formula  space group  theory  result
CsIH6  R-3m  HSE06  unit cell volume (hexagonal axes) 484.8 Å³; number of formula units Z 3
tetragonal PbTe3  P4/mmm  WC  volume of the unit cell (Z = 1) 128.9 Å³
orthorhombic Au3Cu5  Cmmm  GAM  unit cell volume 240.1 Å³; number of atoms in the cell 16; volume per atom 15.00 Å³
monoclinic SrPt4P6  C2/c  r2SCAN  unit cell volume 764.7 Å³; number of formula units Z 4
Ni2In  Fd-3m  TPSS  unit-cell volume 326.3 Å³; number of formula units Z 8; volume per atom 13.60 Å³
cubic LiCl  F-43m  SevenNet-l3i5 (machine-learned potential)  unit cell volume (Z = 4) 169.7 Å³
trigonal BaSrAlGa3O8  P3  r2SCAN  unit cell volume 200.3 Å³; number of atoms in the cell 14
W2Se3Te  Cm  optB88-vdW  unit cell volume 551.0 Å³; number of formula units Z 4
monoclinic Ir2Bi2SeS  P2_1  r2SCAN+D3(BJ)  unit cell volume 242.5 Å³; number of atoms in the cell 12; volume per atom 20.21 Å³
cubic Na3VSe4  I-43m  PET-MAD-S 1.6 (machine-learned potential)  unit cell volume (16 atoms) 393.4 Å³
orthorhombic MgV2O4  Cmcm  PET-OMat-S (machine-learned potential)  unit cell volume 286.0 Å³; number of formula units Z 4
rhombohedral Zn2SeTe  R3m  rVV10  conventional cell volume (hexagonal axes) 363.8 Å³; number of formula units Z 3; volume per atom 30.32 Å³
La5YO9  R3  PBE  volume of the unit cell (hexagonal axes, 45 atoms) 726.1 Å³
monoclinic Ca2RuO4  P2_1/c  r2SCAN  cell volume V (14 atoms) 175.7 Å³
cubic WCd6  Fm-3m  OFR2  unit cell volume 587.6 Å³; number of formula units Z 4
Lu4SeS3  Pm-3m  r2SCAN  unit cell volume 159.8 Å³; number of formula units Z 1